{"formula": "orthorhombic KNaAsSe3", "sg": "Cmcm", "xc": "r2SCAN+rVV10", "plasma frequency [eV]": 2.60, "rms Fermi velocity [×10⁵ m/s]": 10.1, "resistivity times mean free path [×10⁻¹⁶ Ω m²]": 73.3, "lowest plasma frequency [eV]": 0.09, "highest plasma frequency [eV]": 4.50, "resistivity times mean free path along best axis [×10⁻¹⁶ Ω m²]": 24.5}
{"formula": "Mg2CoRuSb2", "sg": "Ibam", "xc": "r2SCAN", "nearest neighbours (Co–Sb) [Å]": 2.60, "nearest neighbours (Ru–Sb) [Å]": 2.67, "nearest neighbours (Mg–Ru) [Å]": 2.75}
{"formula": "FeSO4", "sg": "Pnma", "xc": "r2SCAN+D4", "spin moment of Fe [μB]": 3.38, "measured": "FeSO4 (orthorhombic, Cmcm): ordered moment = 4.1 μB (for Fe, 4.2 K)"}
{"formula": "hexagonal Pd6GaSn2", "sg": "P-62m", "xc": "r2SCAN", "mean Bader basin volume (Pd) [Å³]": 17.2, "mean Bader basin volume (Ga) [Å³]": 11.0, "mean Bader basin volume (Sn) [Å³]": 16.2}
{"formula": "monoclinic La3Ni2Ge4", "sg": "C2/m", "case": "(100) surface plane, a half-occupied layer of La termination above Ge and Ni", "xc": "r2SCAN", "outer atoms move out from slab middle (La) [Å]": -0.18}
{"formula": "tetragonal Y2Co3NiP4", "sg": "P-4m2", "xc": "r2SCAN with spin–orbit coupling", "orbital moments (spins along c, Ni) [μB]": 0.020, "orbital moments (spins along a, Ni) [μB]": 0.004}
{"formula": "monoclinic CoGe", "sg": "C2/m", "case": "(31-1) surface, slab: large", "xc": "RPBE", "adsorption energy of SH by RPBE [eV]": -0.83, "adsorption energy of NH3 by RPBE [eV]": -0.57, "adsorption energy of SH less that of NH3 by RPBE [eV]": -0.26}
{"formula": "orthorhombic TmRuZn", "sg": "Imma", "xc": "r2SCAN", "volume [Å³/atom]": 17.3}
{"formula": "triclinic MnV(PO4)2F2", "sg": "P-1", "xc": "HSE06", "electronic permittivity": 3.98, "refractive index": 2.00, "birefringence": 0.360, "reflectance below the gap": 0.111, "electronic polarisability [Å³ per formula unit]": 19.8}
{"formula": "monoclinic Y6Te5Se", "sg": "C2/m", "xc": "r2SCAN+rVV10", "absorption of a small sphere in water (400 to 700 nm) [μm²/μm³]": 26, "absorption of a small sphere in water (700 to 1350 nm) [μm²/μm³]": 9.2}
{"formula": "monoclinic MnAlGe", "sg": "Cm", "xc": "r2SCAN", "mean Bader basin volume (Mn) [Å³]": 14.2, "mean Bader basin volume (Al) [Å³]": 9.5, "mean Bader basin volume (Ge) [Å³]": 19.0}
{"formula": "orthorhombic Zn3Se2Te", "sg": "C222", "xc": "Stillinger-Weber (force field)", "volume [Å³/atom]": 24.8}